First-principles data

Within full matrix elements in PBEsol, on HSE06's bands, hexagonal BaAgP (P6₃/mmc) is found to have a mobility of electrons from a full-matrix-element calculation of 96 cm²/Vs. Within full matrix elements in PBEsol, on HSE06's bands, cubic Cd₃BeSe₄ (P4̄3m) is found to have a mobility of electrons from a full-matrix-element calculation of 600 cm²/Vs.